Within DFT (r2SCAN), GeSi64 (P-43m) is found to have a volume of the unit cell (65 atoms) of 1302 Å³.
Within DFT-LDA, Cu4GeSnTe6 (Cm) is found to have a volume of the unit cell of 641.1 Å³ and a number of atoms in the cell of 24.
Within PET-MAD-S 1.6 (machine-learned potential), HfN4Zr3 (R-3m) is found to have a volume of the unit cell (hexagonal axes) of 289.0 Å³ and a number of atoms in the cell of 24.
alpha-nickel(II) sulfide (P6_3/mmc) was studied in DFT (r2SCAN), where its volume of the unit cell equals 52.67 Å³ and its number of formula units Z equals 2.
Within DFT (r2SCAN), ClGa3Na4O12Ti3 (P-43n) is found to have a volume of the unit cell (Z = 2) of 800.9 Å³.
Within r2SCAN+rVV10, Cs3TbAc2Se6 (C2/m) is found to have a volume of the unit cell of 867.1 Å³ and a number of atoms in the cell of 24.
Within DFT (r2SCAN), CdHgSe4Zn2 (Cm) is found to have a volume of the unit cell of 413.0 Å³, a number of formula units Z of 2 and a volume per atom of 25.81 Å³.
Sb2Zn (Pna2_1) was studied in DFT (PBEsol), where its volume of the unit cell equals 366.1 Å³, its number of formula units Z equals 4 and its volume per atom equals 30.51 Å³.
MnSbTa (F-43m) was studied in DFT (r2SCAN), where its volume of the unit cell equals 220.2 Å³ and its number of atoms in the cell equals 12.
Within PET-OMat-S (machine-learned potential), MAX-phase niobium gallium carbide is found to have a volume of the unit cell of 118.2 Å³ and a number of atoms in the cell of 8.
Within DFT (r2SCAN), BHfRh3 (Pm-3m) is found to have a volume of the unit cell (Z = 1) of 68.60 Å³.
Within DFT (r2SCAN), CaCu2Sb2Sr3 (P-4m2) is found to have a volume of the unit cell of 232.3 Å³, a number of formula units Z of 1 and a volume per atom of 29.04 Å³.
LiClF2 (P63/mmc) was studied in DFT (r2SCAN), where its volume of the unit cell (8 atoms) equals 105.5 Å³.
Within DFT (r2SCAN), CsAl(SO4)2 (cesium aluminum sulfate) (P-3m1) is found to have a volume of the unit cell (12 atoms) of 185.4 Å³.
Ca3In2As4 (C2/m) was studied in PET-OMat-S (machine-learned potential), where its volume of the unit cell (Z = 2) equals 516.5 Å³ and its volume per atom equals 28.69 Å³.
Within DFT (r2SCAN), Li3Cd (I4/mmm) is found to have a volume of the unit cell of 146.9 Å³ and a number of formula units Z of 2.
Within PET-OMat-S (machine-learned potential), Re2Ni4GaAl (C2/m) is found to have a volume of the unit cell of 201.8 Å³ and a number of formula units Z of 2.
CrTa16Mo7O48 (P1) was studied in r2SCAN+U, where its volume of the unit cell equals 857.5 Å³, its number of formula units Z equals 1 and its volume per atom equals 11.91 Å³.
Within hybrid DFT (HSE06), PtGa2O5 (C2/c) is found to have a volume of the unit cell (32 atoms) of 329.0 Å³ and a volume per atom of 10.28 Å³.
Ga2Li2S2SeTe (P1) was studied in DFT (r2SCAN), where its volume of the unit cell (8 atoms) equals 184.7 Å³ and its volume per atom equals 23.09 Å³.
Be2MgO8P2 (R3) was studied in hybrid DFT (HSE06), where its volume of the unit cell (hexagonal axes, 117 atoms) equals 1262 Å³.
HfWSi4 (F222) was studied in DFT (r2SCAN), where its volume of the unit cell equals 353.3 Å³ and its number of atoms in the cell equals 24.
Within PET-OMat-S (machine-learned potential), La2Fe17 (R-3m) is found to have a volume of the unit cell (hexagonal axes, Z = 3) of 805.4 Å³.
Within PET-OMAD-S (machine-learned potential), MoGe2 (molybdenum digermanide) (P6_222) is found to have a volume of the unit cell (9 atoms) of 133.2 Å³ and a volume per atom of 14.80 Å³.
Li2SeO4 (R-3) was studied in DFT (r2SCAN), where its volume of the unit cell (hexagonal axes, Z = 18) equals 1570 Å³.
Within DFT (r2SCAN), pyrite-type rhodium diselenide is found to have a volume of the unit cell (Z = 4) of 222.0 Å³.
Cu4Ga2ScZn (R-3m) was studied in DFT (r2SCAN), where its volume of the unit cell (hexagonal axes, 24 atoms) equals 337.2 Å³.
GaInN2 (R-3m) was studied in optB88-vdW, where its volume of the unit cell (hexagonal axes) equals 139.9 Å³ and its number of formula units Z equals 3.
Within hybrid DFT (HSE06), AgBi2O10TaTe2 (P-1) is found to have a volume of the unit cell of 247.7 Å³ and a number of atoms in the cell of 16.
Within DFT-LDA, Cu2GaInO4 (Pnnm) is found to have a volume of the unit cell (16 atoms) of 190.4 Å³ and a volume per atom of 11.90 Å³.
Within DFT (PBEsol), tetragonal indium monotelluride is found to have a volume of the unit cell (16 atoms) of 488.4 Å³.
Within DFT (PBE), GeSi3C3Sn (P3m1) is found to have a volume of the unit cell of 114.2 Å³ and a number of atoms in the cell of 8.